We ran HSE06 on CdF4Sr in I4_1/a and found that its computed band gap is 6.43 eV.

When HfMgN2 in P3m1 (-1% biaxial strain in the (11-20) plane) is calculated with r2SCAN, the energy relative to the unstrained structure is 3.044 meV per atom and the direction-averaged in-plane stress σip (positive for tension) is -3.995 GPa.

When GaNb5Sb2 in I4/mcm is calculated with r2SCAN, the unscreened Drude plasma frequency ħω_p is 3.20 eV, the minimum Drude plasma frequency over polarization directions is 2.97 eV, the first (lowest) plasmon energy is 19.76 eV, the plasmonic quality factor −ε1/ε2 at 633 nm is 0.00, the αs (opaque sample) is 42 % and the light transmittance τv of a 10 nm layer is 21 %.

We ran r2SCAN on FeLi4N2 in P-1 and found that its max. atomic-sphere spin moment ms is 2.30 Bohr magnetons.

We ran r²SCAN with HSE06 band edges on the As self-interstitial (As_{i}) in chalcopyrite As2BeSn and found that its N_unpaired (q = +2) is 1, its N_unpaired (q = +1) is 0.00, its N_unpaired (q = 0) is 1 and its N_unpaired (q = -1) is 0.00.

When Ba5As2 in C2/c is calculated with r²SCAN+rVV10, the computed Eg (insulating spin channel) is 0.34 eV.

We ran r2SCAN on ordered NiGe0.75Si0.25 in P2_1/m and found that its mean on-site interatomic force constant (IFC) for Ni is 147 N/m, its mean on-site interatomic force constant (IFC) for Ge is 159 N/m and its mean on-site interatomic force constant (IFC) for Si is 155 N/m.

We ran r²SCAN + spin-orbit coupling on holes in Sr3CrN3 in P63/m (remark: The undoped crystal's own electrons and holes change the coefficient by 10 μV/K or more up to 10²⁰ per cm³ at 300 K, up to 10²¹ at 600 K and up to 10²¹ at 900 K, and the second set's often at heavier doping and lower temperature too. Those values, of which some even have their sign reversed, hang on the overlap, and on giving electrons and holes the same relaxation time. r2SCAN can close a real gap. HSE06 gives these bands no gap) and found that its S at carrier concentration 1e+18 cm⁻³ and T = 900 K is -8 μV K⁻¹, its S at carrier concentration 1e+19 cm⁻³ and T = 900 K is -8 μV K⁻¹, its S at carrier concentration 1e+20 cm⁻³ and T = 900 K is -9 μV K⁻¹ and its S at carrier concentration 1e+21 cm⁻³ and T = 900 K is -15 μV K⁻¹.